Task: estimate the DFT (r2SCAN) result for SrPd₂Ga₃ (Cmcm, No. 63).
Answer: hyperbolic window width 0.00 eV and average interband dielectric loss factor ε″ over the 800–2500 nm band 30

Task: estimate the DFT (r2SCAN) result for LuCuIn (P6̄2m, No. 189).
Answer: hyperbolic window width 0.03 eV and average interband dielectric loss factor ε″ over the 800–2500 nm band 34

Q: What does DFT (r2SCAN) give for BaNiZn₂ (Cmcm, No. 63)?
A: The hyperbolic window width is 0.00 eV and the average interband dielectric loss factor ε″ over the 800–2500 nm band is 32.

Q: What does DFT (r2SCAN) give for Sc₂TiZn (P4/mmm, No. 123)?
A: The hyperbolic window width is 0.00 eV and the average interband dielectric loss factor ε″ over the 800–2500 nm band is 37.

Q: What does DFT (r2SCAN) give for CaPd5Ga7 (Imm2)?
A: The hyperbolic window width is 0.00 eV and the average interband dielectric loss factor ε″ over the 800–2500 nm band is 54.

Task: estimate the DFT (r2SCAN) result for Ti₈C₃As₂N₃ (P3̄m1, No. 164).
Answer: hyperbolic window width 0.00 eV and average interband dielectric loss factor ε″ over the 800–2500 nm band 49

Q: What does DFT (r2SCAN) give for YIn₅ (Cmmm, No. 65)?
A: The hyperbolic window width is 0.00 eV and the average interband dielectric loss factor ε″ over the 800–2500 nm band is 76.

Task: estimate the DFT (r2SCAN) result for Pt6AgAuB2 (P6/mmm).
Answer: hyperbolic window width 0.00 eV and average interband dielectric loss factor ε″ over the 800–2500 nm band 36

Q: What does DFT (r2SCAN) give for AgIn₃Sn₂ (Cmmm, No. 65)?
A: The hyperbolic window width is 0.00 eV and the average interband dielectric loss factor ε″ over the 800–2500 nm band is 79.

Task: estimate the DFT (r2SCAN) result for LaPdAl₁₁ (C2/m, No. 12).
Answer: hyperbolic window width 0.00 eV and average interband dielectric loss factor ε″ over the 800–2500 nm band 86

Q: What does DFT (r2SCAN) give for La₄CoNi (P2₁/m, No. 11)?
A: The hyperbolic window width is 0.00 eV and the average interband dielectric loss factor ε″ over the 800–2500 nm band is 43.

Q: What does DFT (r2SCAN) give for La₄Ag₂Au₅ (P2/m, No. 10)?
A: The hyperbolic window width is 0.00 eV and the average interband dielectric loss factor ε″ over the 800–2500 nm band is 40.

Task: estimate the DFT (r2SCAN) result for vanadium (Fddd, No. 70).
Answer: hyperbolic window width 0.00 eV and average interband dielectric loss factor ε″ over the 800–2500 nm band 36

Task: estimate the DFT (r2SCAN) result for Mg2NiPd (P4/mmm).
Answer: hyperbolic window width 0.00 eV and average interband dielectric loss factor ε″ over the 800–2500 nm band 24

Q: What does DFT (r2SCAN) give for Ag2AuBi (P4/mmm)?
A: The hyperbolic window width is 0.00 eV and the average interband dielectric loss factor ε″ over the 800–2500 nm band is 22.

Q: What does DFT (r2SCAN) give for Y₃Ni₂Ru (P4/mmm, No. 123)?
A: The hyperbolic window width is 0.00 eV and the average interband dielectric loss factor ε″ over the 800–2500 nm band is 37.

Q: What does DFT (r2SCAN) give for La₄RuRh (C2/c, No. 15)?
A: The hyperbolic window width is 0.00 eV and the average interband dielectric loss factor ε″ over the 800–2500 nm band is 34.

Task: estimate the r2SCAN+rVV10 result for HgMnTe2 (R3m).
Answer: hyperbolic window width 0.00 eV and average interband dielectric loss factor ε″ over the 800–2500 nm band 19

Q: What does DFT (r2SCAN) give for Mg4RhZn (I4/mcm)?
A: The hyperbolic window width is 0.00 eV and the average interband dielectric loss factor ε″ over the 800–2500 nm band is 26.

Q: What does DFT (r2SCAN) give for C14 Laves phase Na2Ba (P63/mmc)?
A: The hyperbolic window width is 0.00 eV and the average interband dielectric loss factor ε″ over the 800–2500 nm band is 29.

Task: estimate the DFT (r2SCAN) result for Y₂Ru₃Ga (P6₃/mmc, No. 194).
Answer: hyperbolic window width 0.00 eV and average interband dielectric loss factor ε″ over the 800–2500 nm band 51

Q: What does DFT (r2SCAN) give for SrIn2Sn6 (Cmmm)?
A: The hyperbolic window width is 0.00 eV and the average interband dielectric loss factor ε″ over the 800–2500 nm band is 86.

Q: What does DFT (r2SCAN) give for Sc₃Au₄Zn₂Ga₂ (P3̄m1, No. 164)?
A: The hyperbolic window width is 0.00 eV and the average interband dielectric loss factor ε″ over the 800–2500 nm band is 40.

Task: estimate the DFT (r2SCAN) result for ScNiAl₄ (Pmma, No. 51).
Answer: hyperbolic window width 0.00 eV and average interband dielectric loss factor ε″ over the 800–2500 nm band 37

Task: estimate the DFT (r2SCAN) result for PdInGa₄ (I4/mcm, No. 140).
Answer: hyperbolic window width 0.00 eV and average interband dielectric loss factor ε″ over the 800–2500 nm band 70

Q: What does DFT (r2SCAN) give for Y₆RhSe₃S₂ (C2/m, No. 12)?
A: The hyperbolic window width is 0.00 eV and the average interband dielectric loss factor ε″ over the 800–2500 nm band is 25.

Q: What does DFT (r2SCAN) give for Y₅IrCu₄ (P4/mmm, No. 123)?
A: The hyperbolic window width is 0.00 eV and the average interband dielectric loss factor ε″ over the 800–2500 nm band is 28.

Q: What does DFT (r2SCAN) give for Rh₆IrPd (C2/m, No. 12)?
A: The hyperbolic window width is 0.00 eV and the average interband dielectric loss factor ε″ over the 800–2500 nm band is 94.

Q: What does DFT (r2SCAN) give for Y₂PSe (R3̄m, No. 166)?
A: The hyperbolic window width is 0.14 eV and the average interband dielectric loss factor ε″ over the 800–2500 nm band is 3.6.

Q: What does DFT (r2SCAN) give for WRu₃ (Pmm2, No. 25)?
A: The hyperbolic window width is 0.00 eV and the average interband dielectric loss factor ε″ over the 800–2500 nm band is 59.

Q: What does DFT (r2SCAN) give for Zn₂InGa₂ (I4/mmm, No. 139)?
A: The hyperbolic window width is 0.00 eV and the average interband dielectric loss factor ε″ over the 800–2500 nm band is 68.

Task: estimate the DFT (r2SCAN) result for La₈Zn₂Al (C2/m, No. 12).
Answer: hyperbolic window width 0.00 eV and average interband dielectric loss factor ε″ over the 800–2500 nm band 53